- CrNi2SbO6 (space group R3): r2SCAN+U net magnetic moment 1.0 μB/formula unit
- Sr2MoVO6 (space group Fmm2): r2SCAN net magnetic moment 0.31 μB/formula unit
- MnTi2S4 (space group C2/m): HSE06 (remark: doubtful) magnetic moment per formula unit 3.00 μB
- HgCo2RhSc4 (space group R-3m): PBEsol total spin moment 0.50 μB/formula unit
- Zn3Ba4Si20 (space group Pm-3n): r2SCAN magnetic moment 0.00 μB/formula unit
- Sc2CoNiO6 (space group P21/c): HSE06 (remark: another spin order may be lower) total spin moment 1.0 μB per formula unit
- Ca2NH (space group Fd-3m): HSE06 total spin moment 0.00 μB/formula unit
- CuCa2F6 (space group Cmce): r2SCAN net magnetic moment 1.00 μB per formula unit
- AgDySe2 (space group I4_1md): r2SCAN+rVV10 (remark: 4f moments left out) net moment per formula unit 0.00 μB
- Zn3Te2Se (space group Cc): r2SCAN total spin moment 0.00 μB per formula unit
- ZnIrFeHf (space group F-43m): LDA (remark: another spin order may be lower) total magnetic moment 0.68 μB per formula unit
- Mg2CaN2 (space group P-3m1): r2SCANh net magnetic moment 0.00 μB/formula unit
- Hf4CoSi (space group P4/mcc): r2SCAN (remark: the magnetic order is undecided) total spin moment per formula unit 0.00 μB
- Ba3SnTeS7 (space group P63): r2SCANh magnetic moment per formula unit 0.00 μB
- Sn2Mn4O9F2 (space group C2/m): PBE+U (remark: another spin order may be lower) total magnetic moment 12.00 μB/formula unit
- CrY (space group Pbcm): r2SCAN magnetic moment per formula unit 0.65 μB